Calculations on AlC3Mo2Nb2 (P6_3/mmc) with r2SCAN meta-GGA yield a shear modulus of 128 GPa, a Young's modulus of 324 GPa, a Poisson ratio of 0.27, a density of 7.33 g/cm³, a hydrostatic bulk modulus of 235 GPa and a universal anisotropy index of 0.15.